Formula & Symmetry & Case & Functional & Remark & Result \\
\hline
Mg2Zn2STe3 & Pmm2, no. 25 & - & PBEsol0+SOC & - & atomic volume 27.7 A^3/atom \\
CuBS2 & I-42d & neutral Cu vacancy, Cu-rich & r2SCAN & - & unrelaxed defect formation energy 0.62 eV \\
TlInF3 & I4/mmm & (100) surface, 6.5 Å film & r2SCAN & - & calculated lowest direct bandgap 2.435 eV \\
Rb2Na4ZnSn2 & C2/m, no. 12 & - & HSE06 & - & calculated E_gap with SO coupling 0.00 eV \\
Ba2Pt4CuSb3 & P-4m2, no. 115 & - & r2SCAN & - & shortest Pt–Cu bond length 2.64 Å; shortest Pt–Sb bond length 2.64 Å; shortest Ba–Cu bond length 3.47 Å \\
ZrRhGe & P-62m, no. 189 & - & r2SCAN & - & formation energy -0.99 eV atom⁻¹ \\
C4H5CdN3O6 & P21/c, no. 14 & - & r2SCAN+rVV10 & - & electron mass parallel to the a-axis 6.8 mₑ; out-of-plane (⊥ ab) electron effective mass m* 32 mₑ; electron effective mass along b 33 mₑ \\
Pd6Ge2Sb & P-62m, no. 189 & - & r2SCAN & - & Sb quadrupolar coupling constant CQ (absolute value) 153 MHz; highest nuclear quadrupole resonance frequency of antimony 45.9 MHz \\
Rh3Al4 & R-3m, no. 166 & - & MS2 & - & calculated electronic band gap 0.00 eV \\
Y2MgZrO6 & P21/c & electrons & r2SCAN with spin–orbit coupling & - & 900 K Seebeck coefficient when doped to 1e+18 carriers per cubic centimeter -709 μV/K; 900 K Seebeck coefficient when doped to 1e+19 carriers per cubic centimeter -511 μV/K; 900 K Seebeck coefficient when doped to 1e+20 carriers per cubic centimeter -316 μV/K; 900 K Seebeck coefficient when doped to 1e+21 carriers per cubic centimeter -143 μV/K \\
InVO4(010)/CuScO2(10-10) & - & - & r2SCAN+rVV10 with HSE06 band edges & - & ΔEv (InVO4 relative to CuScO2) -2.78 eV; ΔEc (InVO4 relative to CuScO2) -1.78 eV \\
Nb deposited on CdS(000-1) & - & - & r2SCAN with HSE06 band edges & this method failed a lab check: a barrier's change between two contacts on one III–V crystal; this method failed a lab check: a barrier's change between two nitrides or other such compounds on Si or Ge & electron barrier height 0.22 eV; hole barrier height 1.95 eV \\
Mg3Pt4B3 & I-43d, no. 220 & - & r2SCAN & - & average volume of magnesium atoms by Bader partitioning 4.9 Å³; average volume of platinum atoms by Bader partitioning 21.8 Å³; average volume of boron atoms by Bader partitioning 9.0 Å³ \\
Fe5Ga & C2/m, no. 12 & - & r2SCAN & - & orbital-resolved DOS at EF for Fe 3d (eV⁻¹ per Fe atom) 0.44; orbital-resolved DOS at EF for Ga 4s (eV⁻¹ per Ga atom) 0.057; orbital-resolved DOS at EF for Ga 4p (eV⁻¹ per Ga atom) 0.22 \\
CdZnO2 & I-42d, no. 122 & - & r2SCAN+D3(BJ)-ATM & - & calculated maximum bandgap in the neighbourhood of the Fermi energy 0.350 eV; calculated energy gap between occupied and unoccupied states 0.350 eV \\
Ca3NdCu2Al2O10 & P21, no. 4 & - & r2SCAN & 4f levels left out & calculated electronic band gap 0.00 eV \\